Calculated properties

1. intermetallic VFeAu (I4mm): r2SCAN V spin moment magnitude (with SOC) 1.76 Bohr magnetons, Fe spin moment magnitude (with SOC) 2.89 Bohr magnetons, net spin moment with SOC 0.74 μB per formula unit
2. intermetallic Ti₄Ir₃ (P6₃/m): PBEsol elastic stiffness c33 354.2 GPa, elastic stiffness c44 64.01 GPa, Poisson's ratio (Hill) 0.338, longitudinal wave speed c_L in a polycrystal 4.944 km s⁻¹, polycrystalline transverse sound velocity 2.444 km s⁻¹, Debye temperature from elastic constants 329.9 K
3. strontium copper oxide SrCu₂O₃ (Cmmm): vdW-DF2 DOS within ~0.4 eV of E_F 0.308 states/eV per atom
4. ordered Sc₀.₄In₀.₄Ga₀.₂N (R3m): PBEsol static k value 48.2
5. CsCuBr₂I (I4/mmm): PBEsol (remark: doubtful: the gap is so narrow that the bands may be crossed or inverted) calculated smallest direct gap 0.186 eV
6. intermetallic PrMgSn (I4/mmm): r2SCAN Pr 5d PDOS at E_F (states/eV/Pr atom) 0.83, Sn 5s PDOS at E_F (states/eV/Sn atom) 0.011, Sn 5p PDOS at E_F (states/eV/Sn atom) 0.27
7. merenskyite (PdTe₂): vdW-DF2 lattice parameter along the a axis 4.231 angstrom, lattice parameter c 5.606 angstrom [measured: a = 4.037, c = 5.126 Å (Cd(OH)2 type, 293 K, X-ray powder diffraction)]
8. cobalt aluminum silicide Co₂AlSi (Fm3̄m), +1.6% biaxial (110) strain at constant perpendicular cell length: PBEsol calculated band gap E_g 0.00 eV
9. intermetallic PdCd₂In (P6₃/mmc): r2SCAN average Pd Bader charge -0.77 e, average Cd Bader charge 0.20 e, average In Bader charge 0.38 e
10. Rh2PdZn3 (P4/mmm), at 4 GPa: PBEsol softest optical mode frequency at q = 0 (negative if unstable) 112.8 cm^-1
11. MgAm₂(BO₃)₂ (C2/m): HSE06 calculated E_g (direct) 1.65 eV
12. barium iron tin oxide Ba₃FeSn₂O₉ (P3̄m1), +1.6% axial strain along [112̄0] at fixed cross-section: HSE06 maximum atom-resolved spin moment 3.842 Bohr magnetons
13. YPd3 on diamond(111): r2SCAN interfacial energy per unit area (γ_int) 3.58 J/m2
14. chalcopyrite CuBS₂(110)/orthorhombic K₂PtS₂(001): r2SCAN+rVV10 with HSE06 band edges valence band discontinuity ΔE_v (positive if higher in CuBS₂) -1.63 eV, conduction band discontinuity ΔE_c (positive if higher in CuBS₂) -1.29 eV
15. WRu2Zn (Fm-3m): r2SCAN V/N 14.0 Å³ per atom
16. Zn₃O(SO₄)₂ (P2₁/m), C atom occupying an O lattice site (C_O), 2e (0.63, 0.25, 0.26): r2SCAN with HSE06 band edges ZPL energy for electron capture by the +1 charge state 3.23 eV, lattice reorganization energy λ (e⁻ capture, initial q = +1) 1.53 eV, average phonon energy ⟨ħω⟩ for electron trapping at a defect of charge +1 92 meV, classical barrier height E_b for radiationless electron capture at defect charge +1 0.47 eV, free-to-bound emission peak (radiative electron capture, initial q = +1) 1.69 eV, emission linewidth at room temperature for electron capture by the +1 charge state 0.91 eV
17. CsPaB₂O₆ (Pmn2₁): r2SCAN first-neighbor distance r(B–O) 1.36 angstrom, first-neighbor distance r(Pa–O) 2.11 angstrom, first-neighbor distance r(Cs–O) 3.22 angstrom
18. sodium iron gold iodide NaFeAuI₅ (C2/c): r2SCAN with spin–orbit coupling Fe orbital moment for magnetization along the b axis 0.118 Bohr magnetons
19. VCo5 (Cmmm): r2SCAN mean V spin magnetic moment including the spin polarization it induces 1.36 Bohr magnetons
20. Cd4SeS3 (R3m): r2SCAN powder SHG coefficient 15.1 pm/V, largest second-harmonic generation d coefficient for all-parallel polarisations 22.5 pm/V, Miller coefficient 0.140 pm/V
21. intermetallic ZrCo₂Al (Fm3̄m), (110) face, 10.6 Å thin film: LDA work function Φ 4.32 eV
22. intermetallic ScTiCo₄Al₂ (P4/mmm): MACE-MPA-0 (machine-learned potential) elastic stiffness c44 108.1 GPa, Poisson's ratio (Hill) 0.268, longitudinal wave speed c_L in a polycrystal 6.942 km s⁻¹, polycrystalline transverse sound velocity 3.909 km s⁻¹, Debye temperature from elastic constants 553.0 K
23. intermetallic Ag₂Pt₅ (I4/mmm), fixed Ag₂Ru₅ cell: PET-MAD-S 1.6 (machine-learned potential) (remark: without LO-TO splitting) highest-frequency Γ mode without LO–TO splitting 221 cm^-1
24. BaCu(PO₄)F (P2₁2₁2₁), (100) face, O-terminated, with O beneath: r2SCAN offset of occupied surface levels above the VB edge 0.18 eV, unoccupied surface-state position below the conduction band edge 0.22 eV, mean in-plane tensile surface stress 0.9 N/m